{"formula": "V₅Mn₄P₄ (vanadium manganese phosphide)", "sg": "I4/m", "xc": "DFT (r2SCAN)", "volume of the conventional unit cell [Å³]": 316.2, "number of formula units Z": 2}
{"formula": "CdSc2Ag", "sg": "P4/mmm", "xc": "hybrid DFT (HSE06)", "volume of the conventional unit cell (Z = 1) [Å³]": 84.50}
{"formula": "TiW₄Se₁₀ (titanium tungsten selenide)", "sg": "P3̄m1", "xc": "r2SCAN+rVV10", "volume of the conventional unit cell (Z = 1) [Å³]": 314.5}
{"formula": "SrMo2O4", "sg": "I41/amd", "xc": "DFT-PBEsol", "volume of the conventional unit cell (28 atoms) [Å³]": 344.9}
{"formula": "Dy-Tl compound DyTl", "sg": "Pm3̄m", "xc": "DFT-PBEsol", "volume of the conventional unit cell [Å³]": 53.67, "number of formula units Z": 1, "volume per atom [Å³]": 26.84}
{"formula": "Au₂MgGeS₄", "sg": "I4̄2m", "xc": "MACE-MPA-0 (machine-learned potential)", "volume of the conventional unit cell (Z = 2) [Å³]": 361.0, "volume per atom [Å³]": 22.56}
{"formula": "Al₂Si₂O₅(OH)₄", "sg": "P1", "xc": "r2SCAN+rVV10", "volume of the conventional unit cell [Å³]": 162.0, "number of atoms in the cell": 17}
{"formula": "MoP (molybdenum phosphide)", "sg": "Pnma", "xc": "hybrid DFT (HSE06)", "volume of the conventional unit cell [Å³]": 113.5, "number of formula units Z": 4, "volume per atom [Å³]": 14.18}
{"formula": "Y₇SbS₅", "sg": "Cmcm", "xc": "DFT (r2SCAN)", "volume of the conventional unit cell [Å³]": 1197, "number of formula units Z": 4}
{"formula": "MnPd7P2", "sg": "I4/mmm", "xc": "DFT (r2SCAN)", "volume of the conventional unit cell (Z = 2) [Å³]": 301.4}
{"formula": "TlHf₂AsTe₂", "sg": "P3̄m1", "xc": "BEEF-vdW", "volume of the conventional unit cell (6 atoms) [Å³]": 169.3}
{"formula": "Sr₂AsAt", "sg": "R3̄m", "xc": "PET-MAD-S 1.6 (machine-learned potential)", "volume of the conventional unit cell (hexagonal axes, Z = 3) [Å³]": 456.9}
{"formula": "MoGeO2", "sg": "C2/m", "xc": "DFT-PBEsol", "remark": "doubtful: it relaxed to a cell whose proportions differ from the given one's by over 8%", "volume of the conventional unit cell (8 atoms) [Å³]": 93.48}
{"formula": "BaRa₃Pd₂O₆ (barium radium palladium oxide)", "sg": "C2", "xc": "PET-MAD-S 1.6 (machine-learned potential)", "volume of the conventional unit cell (Z = 2) [Å³]": 441.2, "volume per atom [Å³]": 18.38}
{"formula": "Pt₃S₂SeOTe₂", "sg": "Cm", "xc": "DFT (r2SCAN)", "remark": "doubtful: it relaxed to a cell whose proportions differ from the given one's by over 8%", "volume of the conventional unit cell (18 atoms) [Å³]": 391.5, "volume per atom [Å³]": 21.75}
{"formula": "CaGeO₃", "sg": "R3̄m", "xc": "hybrid DFT (HSE06)", "volume of the conventional unit cell (hexagonal axes, 45 atoms) [Å³]": 507.6}
{"formula": "YCu₃Sb₃ (yttrium copper antimonide)", "sg": "P4/nmm", "xc": "r2SCAN+rVV10", "volume of the conventional unit cell (14 atoms) [Å³]": 298.1}
{"formula": "La2RhPt3Si4", "sg": "P-4m2", "xc": "DFT (r2SCAN)", "volume of the conventional unit cell [Å³]": 180.4, "number of atoms in the cell": 10, "volume per atom [Å³]": 18.04}
{"formula": "Sc₂HfN₃ (scandium hafnium nitride)", "sg": "I4/mmm", "xc": "SevenNet-l3i5 (machine-learned potential)", "volume of the conventional unit cell [Å³]": 138.0, "number of atoms in the cell": 12}
{"formula": "Ni₂Ga₂Ge (nickel gallium germanide)", "sg": "P3̄m1", "xc": "DFT (r2SCAN)", "volume of the conventional unit cell (Z = 1) [Å³]": 68.45, "volume per atom [Å³]": 13.69}
{"formula": "Y3Ir3Sn", "sg": "Cmcm", "xc": "DFT (r2SCAN)", "volume of the conventional unit cell [Å³]": 605.5, "number of atoms in the cell": 28}
{"formula": "Pb₂Hg₃SSe₄", "sg": "R3m", "xc": "BEEF-vdW", "remark": "doubtful: the cells may differ in a second way, such as a distortion that only some of them made, so their differences needn't come from the stated change", "volume of the conventional unit cell (hexagonal axes) [Å³]": 942.7, "number of atoms in the cell": 30, "volume per atom [Å³]": 31.42}
{"formula": "SnPbSe2", "sg": "P4/mmm", "xc": "DFT-PBEsol", "volume of the conventional unit cell (4 atoms) [Å³]": 109.6}
{"formula": "AgCu₂AsTe₄", "sg": "I4̄2m", "xc": "hybrid DFT (HSE06)", "volume of the conventional unit cell (Z = 2) [Å³]": 451.3}